{"formula": "C₂₀H₃₀Se", "sg": "C2, no. 5", "xc": "r2SCAN+rVV10", "mean Bader basin volume (C) [Å³]": 8.9, "mean Bader basin volume (H) [Å³]": 7.1, "mean Bader basin volume (Se) [Å³]": 32.7}
{"formula": "Ag₄Au₅", "sg": "I4/mmm, no. 139", "xc": "r2SCAN", "mean Bader basin volume (Ag) [Å³]": 16.3, "mean Bader basin volume (Au) [Å³]": 18.5}
{"formula": "Li₂YScS₄", "sg": "P2/m, no. 10", "xc": "r2SCAN", "mean Bader basin volume (Li) [Å³]": 3.8, "mean Bader basin volume (Y) [Å³]": 13.8, "mean Bader basin volume (Sc) [Å³]": 10.2, "mean Bader basin volume (S) [Å³]": 30.5}
{"formula": "Na₈Sb₂Po", "sg": "Immm, no. 71", "xc": "r2SCAN+rVV10", "mean Bader basin volume (Na) [Å³]": 11.3, "mean Bader basin volume (Sb) [Å³]": 72.1, "mean Bader basin volume (Po) [Å³]": 72.6}
{"formula": "Mg₄Ni₂Sn₅", "sg": "P2/m, no. 10", "xc": "r2SCAN", "mean Bader basin volume (Mg) [Å³]": 6.5, "mean Bader basin volume (Ni) [Å³]": 22.3, "mean Bader basin volume (Sn) [Å³]": 31.6}
{"formula": "C₁₄H₄S₁₂", "sg": "P1̄, no. 2", "xc": "r2SCAN+rVV10", "mean Bader basin volume (C) [Å³]": 10.0, "mean Bader basin volume (H) [Å³]": 5.6, "mean Bader basin volume (S) [Å³]": 24.0}
{"formula": "BaGaB₄O₈(OH)·H₂O", "sg": "P1̄, no. 2", "xc": "r2SCAN", "mean Bader basin volume (Ba) [Å³]": 23.9, "mean Bader basin volume (Ga) [Å³]": 7.9, "mean Bader basin volume (H) [Å³]": 2.1, "mean Bader basin volume (B) [Å³]": 1.5, "mean Bader basin volume (O) [Å³]": 15.9}
{"formula": "AgAl₂Se₄", "sg": "I4̄, no. 82", "xc": "r2SCAN+rVV10", "mean Bader basin volume (Ag) [Å³]": 21.9, "mean Bader basin volume (Al) [Å³]": 6.3, "mean Bader basin volume (Se) [Å³]": 35.2}
{"formula": "Sr₂RhO₃", "sg": "Immm, no. 71", "xc": "r2SCAN", "mean Bader basin volume (Sr) [Å³]": 16.2, "mean Bader basin volume (Rh) [Å³]": 16.8, "mean Bader basin volume (O) [Å³]": 13.6}
{"formula": "ScNiAs₂", "sg": "I4/mmm, no. 139", "xc": "r2SCAN", "mean Bader basin volume (Sc) [Å³]": 11.0, "mean Bader basin volume (Ni) [Å³]": 12.2, "mean Bader basin volume (As) [Å³]": 21.3}
{"formula": "Ba₂ZnIn", "sg": "P4/mmm, no. 123", "xc": "r2SCAN", "mean Bader basin volume (Ba) [Å³]": 31.6, "mean Bader basin volume (Zn) [Å³]": 38.1, "mean Bader basin volume (In) [Å³]": 46.0}
{"formula": "Gd₂VO₄(PO₄)", "sg": "I4̄m2, no. 119", "xc": "r2SCAN", "mean Bader basin volume (Gd) [Å³]": 13.9, "mean Bader basin volume (V) [Å³]": 7.3, "mean Bader basin volume (P) [Å³]": 2.8, "mean Bader basin volume (O) [Å³]": 14.9}